Simulation summary

formula  space group  theory  remark  result
CdPt₅  P4/mmm  HSE06 hybrid DFT  -  unit cell volume 94.33 Å³; number of atoms in the cell 6
TiBaF₅  Imma  r2SCAN+U  -  volume of the unit cell (28 atoms) 442.7 Å³; volume per atom 15.81 Å³
Ca₆S₅  C2/m  PET-MAD-S 1.6+D3(BJ) (machine-learned potential)  -  cell volume (22 atoms) 538.0 Å³
Pb₂SnSi₃Ge₆  P31m  DFT-LDA  -  cell volume V 292.0 Å³; number of formula units Z 1
Mo₂W₃Ta  Cmm2  HSE06 hybrid DFT  -  unit cell volume (12 atoms) 191.9 Å³; volume per atom 16.00 Å³
Cu₂Ba₂PSb  Amm2  PET-MAD-S 1.6 (machine-learned potential)  -  unit cell volume 316.7 Å³; number of atoms in the cell 12
MnReSi  Pnma  r2SCAN meta-GGA  -  cell volume V 154.7 Å³; number of atoms in the cell 12
ZnNiLa₂C  P4/mmm  r2SCAN meta-GGA  -  unit cell volume 105.7 Å³; number of formula units Z 1
SnKFI₂  P2₁/m  r2SCAN+rVV10  -  cell volume 314.0 Å³; number of formula units Z 2
ideal beta-cristobalite GeO₂  Fd3̄m  DFT (PBEsol)  -  unit cell volume 502.3 Å³; number of formula units Z 8
calcite-type InBO₃  R3̄c  revTPSS  -  unit cell volume (hexagonal axes, Z = 6) 321.5 Å³
Li₅CdGeBi  R3m  DFT (PBE)  -  unit cell volume (hexagonal axes) 433.2 Å³; number of atoms in the cell 24
PbS₂  Pa3̄  OFR2  -  unit cell volume (12 atoms) 322.7 Å³
Sn₂SiSe₃S  Cc  r2SCAN meta-GGA  -  unit cell volume 819.5 Å³; number of atoms in the cell 28
PtSr₄O₆  R3̄c  r2SCAN meta-GGA  -  cell volume V (hexagonal axes, 66 atoms) 980.1 Å³
PtSe₂  P3̄m1  PBE0  it relaxed far from the starting structure  cell volume 78.36 Å³; number of formula units Z 1